Calculated properties

With HSE06, we obtain for C49-TiSi2(021)/Si(110):Te_Si, interface site (2D concentration of 1.19×10¹⁴ atoms per cm²) (remark: the contact is strongly strained; the reference site may not be converged; an idealized interface; the same calculation in r2SCAN failed its lab check) a ΔE_seg (bulk Si → interface) of -2.67 eV, a segregation energy from bulk C49-TiSi2 of -2.02 eV and a partition energy, bulk C49-TiSi2 minus bulk Si of -0.66 eV. With r2SCAN, we obtain for a substitutional Si impurity (Ga or In site) at the In0.5Ga0.5P/GaAs(001) interface (2D concentration of 0.78×10¹⁴ atoms per cm²) an impurity segregation energy (interface minus bulk GaAs) of -0.09 eV and an impurity segregation energy (interface minus bulk In0.5Ga0.5P) of 0.07 eV. Calculations on Al in place of Ge or Si at the interface of C49-TiSi2(010) on Si0.5Ge0.5(001) (1.62×10¹⁴ per cm²) with r2SCAN (remark: a nearly equal site gives another shift; an idealized interface; this method failed its lab check) yield an impurity segregation energy (interface minus bulk Si0.5Ge0.5) of -0.90 eV, a segregation energy from bulk C49-TiSi2 of -0.26 eV and a ΔE_part = E_bulk(C49-TiSi2) − E_bulk(Si0.5Ge0.5) of -0.64 eV. With r2SCAN, we obtain for Cl as an interstitial at the interface of C54-TiSi2(311) on Si(111) (0.43×10¹⁴ per cm²) (remark: another sort of site lies lower; the contact is strongly strained; an idealized interface; this method failed its lab check) a ΔE_seg (bulk Si → interface) of -1.78 eV and a segregation energy E_seg referenced to C54-TiSi2 bulk (negative = favors interface) of -3.06 eV.